{"formula": "SrAgScSe₂S", "sg": "Cmcm", "xc": "DFT (r2SCAN)", "root-mean-square displacement of scandium atoms along a at 298 K [Å]": 0.092, "Sc rms displacement from equilibrium along b, ⟨u_b²⟩^(1/2), at 298 K [Å]": 0.117, "root mean square atomic displacement (Sc, ∥ c, 298 K) [Å]": 0.125, "root-mean-square displacement of selenium atoms along a at 298 K [Å]": 0.102, "Se rms displacement from equilibrium along b, ⟨u_b²⟩^(1/2), at 298 K [Å]": 0.099, "root mean square atomic displacement (Se, ∥ c, 298 K) [Å]": 0.097}
{"formula": "C₈H₁₀N₂O₇S", "sg": "P1̄", "xc": "r2SCAN+rVV10", "E_f [eV per atom]": -0.62}
{"formula": "Mg3(BO3)2", "sg": "Pnnm", "case": "Be on B's site", "xc": "r2SCAN with HSE06 band edges", "number of unpaired electrons in the +1 charge state": 0.00, "number of unpaired electrons in the 0 charge state": 1, "number of unpaired electrons in the -1 charge state": 0.00}
{"formula": "BaCaSn", "sg": "P4/nmm", "xc": "DFT (r2SCAN)", "one-dimensional r.m.s. amplitude of vibration of barium atoms at 298 K [Å]": 0.139, "one-dimensional r.m.s. amplitude of vibration of calcium atoms at 298 K [Å]": 0.114, "one-dimensional r.m.s. amplitude of vibration of tin atoms at 298 K [Å]": 0.112}
{"formula": "Rb₂PbHf₃O₈", "sg": "R3m", "xc": "DFT (r2SCAN)", "volume per atom [Å3/atom]": 17.6}
{"formula": "Li₂MgBr₄", "sg": "Cmmm", "case": "Mg-site vacancy (V_Mg)", "xc": "r2SCAN with HSE06 band edges", "E(2+/+) - E_VBM [eV]": 0.65, "E_CBM - E(2+/+) [eV]": 5.16, "E(-/2-) - E_VBM [eV]": 2.10, "E_CBM - E(-/2-) [eV]": 3.70}
{"formula": "BiMn₂OsO₈", "sg": "Cmmm", "xc": "r2SCAN+U", "density of states at the Fermi level with spin-orbit coupling [per eV per atom]": 0.22}
{"formula": "half-Heusler VRuSb", "sg": "F4̄3m", "xc": "r2SCAN+SOC", "remark": "The undoped crystal's own electrons and holes change the coefficient by 10 μV/K or more up to 10¹⁹ per cm³ at 600 K and up to 10²⁰ at 900 K, and the second set's often at heavier doping and lower temperature too. Those values, of which some even have their sign reversed, hang on the gap, and on giving electrons and holes the same relaxation time. HSE06 gives these bands a gap of 1.05 eV", "intrinsic Seebeck coefficient at 300 K with DOS scattering [uV/K]": -510, "intrinsic Seebeck coefficient at 600 K with DOS scattering [uV/K]": -286, "intrinsic Seebeck coefficient at 900 K with DOS scattering [uV/K]": -182}
{"formula": "Ca6S5Se", "sg": "C2/m", "case": "-3% uniaxial strain along [100], other dimensions held", "xc": "HISS", "theoretical bandgap energy [eV]": 3.62}
{"formula": "Sr₂Cu₂Al", "sg": "R3̄m", "case": "(0001)-plane biaxial strain: -1.2%", "xc": "PET-OMat-S (machine-learned potential)", "energy difference ΔE with respect to the unstrained lattice [meV atom⁻¹]": 3.426, "average in-plane normal stress (+ tensile, − compressive) [GPa]": -1.532}
{"formula": "ZnNi₂F₆", "sg": "P4₂/mnm", "xc": "r2SCAN+U", "Zn-site Vzz [×10²¹ V/m²]": 1.91, "η of the EFG at Zn": 0.19, "magnitude of the Zn quadrupole coupling constant [MHz]": 5.65, "highest nuclear quadrupole resonance frequency of zinc [MHz]": 1.68, "Ni-site Vzz [×10²¹ V/m²]": -0.97, "η of the EFG at Ni": 0.13}
{"formula": "Pd3In", "sg": "Pm-3m", "case": "+1.6% uniaxial strain along [110], other dimensions held", "xc": "DFT-PBEsol", "lowest zone-center optical phonon frequency (negative if imaginary) [1/cm]": 117.5}
{"formula": "RbInS₂", "sg": "I4/mcm", "xc": "r2SCAN+rVV10", "B0 [GPa]": 29}
{"formula": "P63/mcm Hf5Al3N(10-10) on P4/mmm Sr2Nb5O9(001)", "xc": "r2SCAN+rVV10", "work of separation W_sep [J/m²]": 1.71, "minimum atom–atom distance between film and substrate [Å]": 1.90, "work function of Hf₅Al₃N minus that of Sr₂Nb₅O₉ [eV]": 1.75}
{"formula": "tetragonal cupric ferrite", "xc": "r2SCAN+U", "largest atomic magnetic moment [Bohr magnetons]": 3.97, "absolute spin polarisation at the Fermi level [%]": 100}
{"formula": "Cs₂CeF₆", "sg": "P3̄m1", "xc": "DFT (r2SCAN)", "energy offset between the first and second valence bands [eV]": 0.00}
{"formula": "EuCuGa₃", "sg": "I4mm", "xc": "DFT (r2SCAN)", "B0 [GPa]": 74}
{"formula": "La₃NpO₄Cl₄", "sg": "P4mm", "xc": "DFT (r2SCAN)", "hole eff. mass (ab plane) [m0]": 3.0}
{"formula": "amorphous Hf84Ti10Ta6 oxide", "xc": "r2SCAN+rVV10", "remark": "a learned potential made the glass", "volumetric mass density [g/cc]": 8.769, "E [GPa]": 136.090, "average coordination number of the cations": 6.258, "mean bond length ⟨d⟩ [Å]": 2.082, "formation energy [eV per atom]": -3.640}
{"formula": "Na₂AlF₅", "sg": "Cmcm", "xc": "DFT (r2SCAN)", "r2SCAN band gap without spin-orbit coupling [eV]": 7.34}
{"formula": "Cs₃Ca₂Br₃Cl₄", "sg": "Immm", "xc": "hybrid DFT (HSE06)", "theoretical bandgap energy [eV]": 5.91}
{"formula": "La₂TiAu₄O₂", "sg": "Cmcm", "xc": "DFT (r2SCAN)", "ρ_calc [g/cc]": 10.98, "energy above the lowest-energy combination of other phases [meV atom⁻¹]": 105, "E_coh [eV per atom]": 5.23, "N(EF) [per eV per atom]": 0.42}
{"formula": "monteponite (cadmium monoxide)", "case": "(001)-plane biaxial strain: +1.6%", "xc": "DFT (r2SCAN)", "lowest zone-center optical phonon frequency (negative if imaginary) [1/cm]": 220.2}
{"formula": "Zr2ON2", "sg": "P1", "case": "Zr vacancy, site 1a at 0.79 0.32 0.04, in the growth that favours it most", "xc": "r2SCAN with HSE06 band edges", "remark": "further charges may be stable", "midgap formation energy [eV]": 7.06}